Calculated properties

| Compound | Space group | Method | Remark | Result |
|---|---|---|---|---|
| TaTiMoP3 | No. 156 | r2SCAN | - | volume of the conventional unit cell (Z = 1) 91.06 Å³ |
| Ge2BiGaS5 | P3m1 | LDA | doubtful: it relaxed to a cell whose proportions differ from the given one's by over 8% | unit cell volume (Z = 1) 177.1 Å³ |
| Rb4ICl7 | No. 38 | MACE-MPA-0 (machine-learned potential) | - | unit cell volume 948.3 Å³; number of atoms in the cell 24 |
| Ba2Sb2O5 | No. 14 | PBEsol | - | cell volume (18 atoms) 312.5 Å³; volume per atom 17.36 Å³ |
| MgZnP2 | No. 123 | r2SCAN | - | volume of the conventional unit cell (4 atoms) 69.20 Å³ |
| YZnIn6P8 | F-43m | r2SCAN | - | unit cell volume (64 atoms) 1647 Å³ |
| Sn2SiGe3 | No. 36 | PET-MAD-S 1.6 (machine-learned potential) | - | cell volume V (Z = 4) 625.8 Å³ |
| Ti3Rh3Pt3CuPd2 | No. 2 | r2SCAN | - | unit cell volume 171.8 Å³; number of atoms in the cell 12; volume per atom 14.31 Å³ |
| Hf4S7Se | No. 160 | PBE | doubtful | cell volume (hexagonal axes) 856.5 Å³; number of formula units Z 3 |
| GeSiS2Se2 | No. 5 | LDA | - | cell volume 278.6 Å³; number of formula units Z 2; volume per atom 23.22 Å³ |
| Sn6S5 | No. 12 | PBEsol | - | volume of the unit cell 518.4 Å³; number of formula units Z 2 |
| Sc7W3O20 | No. 18 | r²SCAN+U | - | conventional cell volume 699.0 Å³; number of atoms in the cell 60 |
| Ba3La4O9 | No. 146 | r2SCAN | - | cell volume (hexagonal axes, Z = 3) 949.9 Å³ |
| La3Au7Ga4 | No. 12 | r2SCAN | - | unit-cell volume 586.3 Å³; number of formula units Z 2 |
| BiCuSeO | No. 129 | PET-OMat-S+D3(BJ) (machine-learned potential) | - | conventional cell volume (Z = 2) 135.4 Å³ |
| BaSrPt2 | No. 59 | r²SCAN+rVV10 | - | unit cell volume (8 atoms) 219.1 Å³ |
| NaPH2 | No. 70 | r2SCAN | - | cell volume (64 atoms) 1307 Å³; volume per atom 20.42 Å³ |
| Nb3Br8 | R-3m | optB88-vdW | - | cell volume V (hexagonal axes, 66 atoms) 1715 Å³ |
| Ti5WCo4 | P4/mmm | vdW-DF3-opt1 | - | conventional cell volume (10 atoms) 132.6 Å³ |
| Sc2TiO | No. 194 | SevenNet-l3i5 (machine-learned potential) | - | cell volume V (8 atoms) 127.9 Å³ |
| TaVS5 | No. 107 | PET-OMAD-S (machine-learned potential) | - | unit cell volume 430.7 Å³; number of atoms in the cell 14 |
| Ba2LaSbO6 | No. 123 | MACE-MPA-0 (machine-learned potential) | - | volume of the unit cell 171.4 Å³; number of atoms in the cell 10; volume per atom 17.14 Å³ |
| Cs2InBi | No. 73 | r2SCAN | - | volume of the conventional unit cell 3117 Å³; number of formula units Z 16 |
| Ca2AgO6I | R3 | PBEsol | - | unit-cell volume (hexagonal axes) 432.0 Å³; number of formula units Z 3 |
| BeSnGe2P4 | I-4 | r2SCAN | - | unit cell volume (Z = 2) 331.2 Å³ |
| In3GaN4 | No. 10 | PBEsol | - | volume of the unit cell 189.6 Å³; number of atoms in the cell 16 |
| CrFe2Si | No. 139 | r2SCAN | doubtful | conventional cell volume 85.84 Å³; number of atoms in the cell 8 |
| Cs2NaTlF6 | No. 225 | r2SCAN | - | unit cell volume 727.1 Å³; number of atoms in the cell 40; volume per atom 18.18 Å³ |
| CaPbSSe | No. 160 | PET-OMAD-S (machine-learned potential) | - | volume of the conventional unit cell (hexagonal axes) 307.8 Å³; number of atoms in the cell 12; volume per atom 25.65 Å³ |
| tetragonal SrHfO3 | - | PBEsol | - | unit-cell volume (20 atoms) 268.8 Å³ |
| Fe3Ni2 | No. 12 | EAM (force field) | - | unit cell volume (10 atoms) 116.0 Å³ |
| AlB2-type NbB2 | - | TPSS | - | cell volume 27.92 Å³; number of formula units Z 1 |